rev-vdW-DF2 gives Y2AlGaO4S2 (space group I4mm) a unit cell volume of 301.4 Å³, a number of atoms in the cell of 20 and a volume per atom of 15.07 Å³.

DFT-PBEsol gives LiAlO2 (space group I41/amd) a unit cell volume of 125.1 Å³ and a number of atoms in the cell of 16.

EAM (force field) predicts that rhombohedral TaCo3 (space group #166) has a unit cell volume (hexagonal axes, Z = 9) of 441.3 Å³ and a volume per atom of 12.26 Å³.

DFT-r2SCAN gives cubic Ru (elemental ruthenium) (space group #229) a unit cell volume (2 atoms) of 28.04 Å³ and a volume per atom of 14.02 Å³.

DFT-PBEsol gives Ba2CoSeO6 (space group Fm-3m) a unit cell volume of 502.3 Å³ and a number of formula units Z of 4.

r2SCAN+SOC gives monoclinic K2NaGaI4 (space group #10) a unit cell volume (Z = 1) of 318.2 Å³.

PBE+D3(BJ) gives InGaSSe (space group R3m) a unit cell volume (hexagonal axes, 12 atoms) of 300.8 Å³.

r2SCAN+D3(BJ) predicts that β-quartz germanium oxide (space group #180) has a unit cell volume (9 atoms) of 146.1 Å³ and a volume per atom of 16.23 Å³.

DFT-PBEsol gives trigonal Ac3O4 (space group #164) a unit cell volume of 281.5 Å³, a number of formula units Z of 2 and a volume per atom of 20.11 Å³.

DFT-PBEsol predicts that Cr2AlVSe6 (space group R3) has a unit cell volume (hexagonal axes, 30 atoms) of 583.9 Å³.

r2SCAN+rVV10 predicts that CsNa2TeCl (space group Cmcm) has a unit cell volume (20 atoms) of 669.6 Å³.

SOGGA predicts that orthorhombic Hg4S3Te (space group #31) has a unit cell volume of 435.0 Å³ and a number of formula units Z of 2.

DFT-HSE06 predicts that rhombohedral CdPbO3 (space group #148) has a unit cell volume (hexagonal axes, Z = 6) of 417.5 Å³.

DFT-r2SCAN gives monoclinic CuAl6 (space group #12) a unit cell volume (Z = 2) of 212.2 Å³.

MS-B86bl gives cubic TaFe3 (space group #221) a unit cell volume of 48.69 Å³ and a number of formula units Z of 1.

DFT-PBE predicts that trigonal Hg6SeTe5 (space group #164) has a unit cell volume (12 atoms) of 336.1 Å³.

DFT-r2SCAN gives hexagonal Ta3Mo3BP2 (space group #189) a unit cell volume (Z = 1) of 126.4 Å³ and a volume per atom of 14.04 Å³.

DFT-PBEsol predicts that monoclinic CdZnHg2SeTe3 (space group #8) has a unit cell volume of 498.5 Å³, a number of formula units Z of 2 and a volume per atom of 31.16 Å³.

DFT-r2SCAN gives tetragonal LaPbAlNbO6 (space group #119) a unit cell volume (Z = 2) of 241.8 Å³.

r2SCAN+D3(BJ) predicts that Sc3PtGa5 (space group P-62m) has a unit cell volume (Z = 1) of 153.9 Å³.

DFT (LDA) gives Au (space group Fm-3m) a unit cell volume of 66.18 Å³ and a number of atoms in the cell of 4.

DFT-PBEsol predicts that tetragonal Pd4AuIn3 (space group #123) has a unit cell volume of 134.0 Å³ and a number of formula units Z of 1.

optPBE-vdW gives tetragonal PdAuAgGa (space group #119) a unit cell volume (Z = 2) of 134.2 Å³.

DFT (LDA) predicts that orthorhombic BaSrZn2O2S2 (space group #38) has a unit cell volume (16 atoms) of 281.4 Å³.

DFT-r2SCAN predicts that YAgCuSn (space group F-43m) has a unit cell volume (Z = 4) of 314.9 Å³.

DFT-PBE predicts that trigonal WGeC2 (space group #156) has a unit cell volume (4 atoms) of 50.98 Å³.

SevenNet-l3i5 (machine-learned potential) gives monoclinic MgZnHg4Se4Te2 (space group #8) a unit cell volume of 744.0 Å³, a number of formula units Z of 2 and a volume per atom of 31.00 Å³.

PET-MAD-S 1.6+D3(BJ) (machine-learned potential) gives tetragonal Ba4SbTe2F (space group #139) a unit cell volume of 642.8 Å³, a number of atoms in the cell of 16 and a volume per atom of 40.18 Å³.

MS-PBEl predicts that cubic CaAs (space group #225) has a unit cell volume of 224.1 Å³ and a number of formula units Z of 4.

DFT-r2SCAN predicts that ZrTe (space group Fm-3m) has a unit cell volume of 202.3 Å³, a number of formula units Z of 4 and a volume per atom of 25.29 Å³.

DFT-r2SCAN gives tetragonal Ti2PdPt (space group #123) a unit cell volume of 61.64 Å³, a number of atoms in the cell of 4 and a volume per atom of 15.41 Å³.

SevenNet-0 (machine-learned potential) predicts that RuAl2B2 (space group P4/mbm) has a unit cell volume (10 atoms) of 103.0 Å³.